HSE gives an aluminum vacancy neighboring a silicon-for-aluminum substitution (V_Al–Si_Al) in alpha-aluminum(III) oxide (space group R-3c, rhombohedral) (remark: Si_Al–v_Al(+3) can rearrange into a lower defect; the host may rearrange around Si_Al–v_Al(+3); Si_Al–v_Al can rearrange into a lower defect) a net spin moment (charge +3) of 3 μB. HSE predicts that a magnesium-for-aluminum substitution neighboring a carbon-for-nitrogen substitution (Mg_Al–C_N) in wurtzite aluminium nitride (remark: C_N–Mg_Al(+4) can rearrange into a lower defect; C_N–Mg_Al(+4) may not be converged) has a net spin moment (charge +4) of 0 μB. HSE gives a lithium interstitial defect neighboring a nitrogen-for-oxygen substitution (Li_i–N_O) in wurtzite zinc monoxide a net spin moment (charge +1) of 1 μB and a net spin moment (charge 0) of 0 μB. HSE predicts that a fluorine-for-oxygen substitution neighboring an aluminum-for-hafnium substitution (F_O–Al_Hf) in monoclinic hafnium(IV) oxide (remark: the host may rearrange around Al_Hf–F_O(+2)) has a net spin moment (charge +2) of 2 μB. HSE gives a phosphorus-for-silicon substitution neighboring an aluminum-for-silicon substitution (P_Si–Al_Si) in 3C-carborundum (space group F-43m, cubic) a net spin moment (charge 0) of 0 μB. HSE predicts that a vacancy of Be next to a vacancy of Be in wurtzite BeO (space group P63mc) (remark: v_Be–v_Be can rearrange into a lower defect; another spin is within 0.1 eV) has a net spin moment (charge -1) of 3 μB. HSE predicts that a hydrogen interstitial defect neighboring a hydrogen interstitial defect (H_i–H_i) in cubic diamond (carbon) has a net spin moment (charge 0) of 0 μB. HSE predicts that a silicon-for-aluminum substitution neighboring a hafnium-for-aluminum substitution (Si_Al–Hf_Al) in rhombohedral lanthanum aluminium oxide (space group R-3c, rhombohedral) has a net spin moment (charge +2) of 0 μB. HSE predicts that a carbon-for-arsenic substitution (C_As) in zinc-blende boron monoarsenide has a net spin moment (charge -1) of 0 μB. HSE gives a nitrogen-for-oxygen substitution (N_O) in B1 magnesium monoxide a net spin moment (charge +3) of 0 μB, a net spin moment (charge +1) of 2 μB, a net spin moment (charge 0) of 1 μB and a net spin moment (charge -1) of 0 μB. HSE gives an indium-for-tin substitution neighboring an aluminum-for-tin substitution (In_Sn–Al_Sn) in cassiterite (tin(IV) oxide) (remark: another spin is within 0.1 eV) a net spin moment (charge 0) of 2 μB. HSE gives a nitrogen-for-arsenic substitution neighboring a copper-for-gallium substitution (N_As–Cu_Ga) in cubic gallium monoarsenide (remark: another spin is within 0.1 eV) a net spin moment (charge 0) of 2 μB. HSE predicts that an oxygen vacancy (V_O) in hafnon (hafnium(IV) silicate) (remark: some electrons of v_O(-3) may be the host's own) has a net spin moment (charge -3) of 1 μB. HSE predicts that a hydrogen interstitial defect neighboring a sulfur-for-oxygen substitution (H_i–S_O) in monoclinic gallium sesquioxide has a net spin moment (charge +3) of 0 μB and a net spin moment (charge +1) of 0 μB. HSE gives a fluorine interstitial defect neighboring a carbon-for-oxygen substitution (F_i–C_O) in baddeleyite (zirconium(IV) oxide) (remark: C_O–F_i(+4) can rearrange into a lower defect; C_O–F_i can rearrange into a lower defect) a net spin moment (charge +4) of 1 μB. HSE gives Sn on In's site next to interstitial H in InGaZnO4 (space group P2/m) (an ordered alloy) a net spin moment (charge +2) of 0 μB. HSE predicts that an aluminum-for-zirconium substitution neighboring an aluminum-for-hafnium substitution (Al_Zr–Al_Hf) in hafnium zirconate (space group Pc, monoclinic) (ordered alloy phase) has a net spin moment (charge -2) of 0 μB. HSE predicts that S on Si's site next to Se on Si's site in diamond cubic Si (space group Fd-3m) has a net spin moment (charge +2) of 0 μB, a net spin moment (charge +1) of 1 μB and a net spin moment (charge 0) of 0 μB. HSE predicts that a lithium interstitial defect neighboring a magnesium-for-silicon substitution (Li_i–Mg_Si) in alpha-quartz silicon(IV) oxide (space group P3_221, trigonal) (remark: the host may rearrange around Mg_Si–Li_i(+2)) has a net spin moment (charge +2) of 1 μB. HSE predicts that a carbon-for-oxygen substitution neighboring an aluminum-for-indium substitution (C_O–Al_In) in bixbyite diindium trioxide has a net spin moment (charge +4) of 0 μB and a net spin moment (charge +2) of 0 μB. HSE gives a molybdenum vacancy (V_Mo) in 2H-moly disulfide (space group P6_3/mmc, hexagonal) (remark: another spin is within 0.1 eV) a net spin moment (charge 0) of 0 μB and a net spin moment (charge -2) of 0 μB. HSE predicts that a manganese-for-gallium substitution neighboring a lithium-for-gallium substitution (Mn_Ga–Li_Ga) in wurtzite gallium mononitride (space group P6_3mc, hexagonal) has a net spin moment (charge 0) of 2 μB, a net spin moment (charge -1) of 3 μB, a net spin moment (charge -2) of 4 μB and a net spin moment (charge -3) of 5 μB. HSE gives a hydrogen interstitial defect neighboring a hydrogen interstitial defect (H_i–H_i) in cubic cadmium(II) telluride a net spin moment (charge 0) of 0 μB. HSE gives an yttrium vacancy neighboring an oxygen vacancy (V_Y–V_O) in cubic yttrium sesquioxide (remark: the host may rearrange around v_O–v_Y(+3)) a net spin moment (charge +3) of 2 μB. HSE predicts that a carbon-for-phosphorus substitution neighboring a beryllium-for-indium substitution (C_P–Be_In) in zinc-blende indium monophosphide (space group F-43m, cubic) (remark: Be_In–C_P(+3) has rearranged away from the named sites) has a net spin moment (charge +3) of 1 μB. HSE predicts that a nitrogen-for-oxygen substitution neighboring a germanium-for-lanthanum substitution (N_O–Ge_La) in hexagonal lanthanum sesquioxide (space group P-3m1, trigonal) (remark: the host may rearrange around Ge_La–N_O(-2)) has a net spin moment (charge -2) of 0 μB. HSE gives a silicon vacancy neighboring a germanium vacancy (V_Si–V_Ge) in zinc-blende GeSi (ordered alloy phase) (remark: v_Ge–v_Si(0) can rearrange into a lower defect; v_Ge–v_Si can rearrange into a lower defect; another spin is within 0.1 eV) a net spin moment (charge 0) of 2 μB. HSE gives interstitial H next to interstitial H in ZrSiO4 (space group I41/amd) a net spin moment (charge +2) of 0 μB, a net spin moment (charge 0) of 0 μB and a net spin moment (charge -2) of 0 μB. HSE predicts that a hydrogen interstitial defect neighboring a sodium-for-zinc substitution (H_i–Na_Zn) in cubic zinc monosulfide has a net spin moment (charge 0) of 0 μB and a net spin moment (charge -2) of 0 μB. HSE predicts that a hydrogen interstitial defect neighboring an aluminum-for-scandium substitution (H_i–Al_Sc) in bixbyite scandium sesquioxide has a net spin moment (charge +1) of 0 μB.